La$_2$Ge$_2$Se (R$\bar{3}$m, No. 166) by HSE06 → conventional cell volume (hexagonal axes, 15 atoms) 387.3 Å³
Y$_3$Au$_2$Ag (P4/mmm, No. 123) by PET-MAD-S 1.6 (machine-learned potential) → conventional cell volume 140.8 Å³, number of atoms in the cell 6
AlTi$_3$SiN$_6$ (P2$_1$/m, No. 11) by r2SCAN → cell volume V 223.1 Å³, number of atoms in the cell 22
PdNiSi$_2$ (P2$_1$/m, No. 11) by PBEsol → unit cell volume 105.9 Å³, number of formula units Z 2, volume per atom 13.23 Å³